DD-r2SCANH with spin-orbit coupling gives gallium niobate (#12) an energy by which the lowest direct gap exceeds the band gap with the DD-r2SCANH functional of 0.29 eV.

DD-r2SCANH with spin-orbit coupling gives cubic yttria an energy by which the lowest direct gap exceeds the band gap with the DD-r2SCANH functional of 0.03 eV.

DD-r2SCANH with spin-orbit coupling predicts that W₇S₃₀ (#1) has an energy by which the lowest direct gap exceeds the band gap with the DD-r2SCANH functional of 0.12 eV.

DD-r2SCANH with spin-orbit coupling gives Na₃Ag₃W₂O₆F₆ (#148) an energy by which the lowest direct gap exceeds the band gap with the DD-r2SCANH functional of 0.25 eV.

DD-r2SCANH with spin-orbit coupling gives ottemannite tin sesquisulfide an energy by which the lowest direct gap exceeds the band gap with the DD-r2SCANH functional of 0.09 eV.

DD-r2SCANH with spin-orbit coupling gives Ba4Al6O12(O2) (Cmc21) an energy by which the lowest direct gap exceeds the band gap with the DD-r2SCANH functional of 0.00 eV.

DD-r2SCANH with spin-orbit coupling gives NaInSeS (R3m) an energy by which the lowest direct gap exceeds the band gap with the DD-r2SCANH functional of 0.30 eV.

DD-r2SCANH with spin-orbit coupling predicts that Hg₂CdZnS₄ (#121) has an energy by which the lowest direct gap exceeds the band gap with the DD-r2SCANH functional of 0.00 eV.